DFT results

When orthorhombic MoRuP is calculated with r²SCAN (remark: metallic, and in good metals electrons carry most of the heat), the bulk over shear modulus is 2.24, the longitudinal sound speed is 6.88 km/s, the transverse sound speed is 3.64 km/s, the mean sound speed is 4.07 km/s, the Debye temperature is 509 K and the minimum lattice thermal conductivity is 1.4 W/(m K).